Calculated properties

ordered Ta2.5Nb0.5Rh [P-4m2]; DFT-r2SCAN; volume of the conventional unit cell 135.8 Å³; number of atoms in the cell 8
L12 Ti3Al [Pm-3m]; DFT-PBEsol; conventional cell volume 64.21 Å³; number of formula units Z 1
rhombohedral Bi2Se3 [R-3m]; SevenNet-l3i5+D3(BJ) (machine-learned potential); volume of the unit cell (hexagonal axes) 423.9 Å³; number of atoms in the cell 15
Ti2BiNaO6 [Pm]; DFT-PBEsol; cell volume V 230.8 Å³; number of atoms in the cell 20
half-Heusler SnAlLi [F-43m]; PET-MAD-S 1.6 (machine-learned potential); cell volume 264.5 Å³; number of formula units Z 4
Ga3Co2Ti [Cmcm]; MACE-MPA-0 (machine-learned potential); cell volume V (Z = 4) 335.0 Å³
Sn3SiGe [Pm]; SCAN; unit cell volume 588.5 Å³; number of formula units Z 4
HfC [P6_3mc]; DFT-r2SCAN; volume of the unit cell (Z = 4) 124.6 Å³